With evGW0@r2SCAN, we obtain for LiCdSeI (space group R3m) a calculated smallest direct gap of 2.856 eV.

With LDA, we obtain for LaAgCdP2 (space group #156) (using the LaAgCdAs2 cell parameters) a calculated smallest direct gap of 0.422 eV.

As measured, unstrained CdS (zincblende, F-43m) has a band gap of 2.53 eV (0 K, direct). Calculations on hawleyite (CdS) (-2% [001] uniaxial strain) with r2SCAN yield a calculated smallest direct gap of 1.494 eV.

Calculations on ScIn2AlN4 (space group Cmmm) (-3% uniaxial strain along [001], other dimensions held) with LDA yield a calculated smallest direct gap of 1.028 eV.